First-principles data

At the PBEsol level, Nb6C2ON3 [Cm, #8] (+2.4% (001) biaxial strain) (remark: without LO-TO splitting) shows a top zone-centre optical mode of 693 cm-1. At the PET-OMat-S (machine-learned potential) level, BaAgSi6 [P4/mmm, #123] (remark: without LO-TO splitting) shows a top zone-centre optical mode of 392 cm-1. At the HISS level, YMnPb [P6_3/mmc, #194] (remark: without LO-TO splitting) shows a top zone-centre optical mode of 185 cm-1. According to r2SCAN+rVV10, chalcopyrite GaAlAs2 [I-42d] (remark: without LO-TO splitting) has a top zone-centre optical mode of 369 cm-1.